Simulation summary

NaLi₂GaSb₂ (space group Pmc2₁) | r2SCAN | electron effective mass mn* (density of states) 0.80 m0 | Nc at 300 K 1.8e+19 per cm³ | gap to the next-higher conduction band 0.00 eV | effective hole mass 0.42 m0 | valence-band density-of-states effective mass 1.2 m0 | effective density of states for holes at T = 300 K 3.4e+19 per cm³
Ni₃Ga (space group Pm-3m) | r2SCAN | net magnetic moment μ 0.24 Bohr magnetons per atom [expt.: Ni3Ga (Pm-3m): saturation moment per atom 0.122 μB (doped with 1 at.% Fe; printed per Fe atom, magnetization)]